{"compound": "Sm6Co2Ga", "space_group": "Immm", "method": "r2SCAN", "unit-cell volume (36 atoms) [Å³]": 930.2}
{"compound": "Co4Ni3Pd", "space_group": "P-6m2", "method": "EAM (force field)", "unit-cell volume (Z = 1) [Å³]": 92.83, "volume per atom [Å³]": 11.60}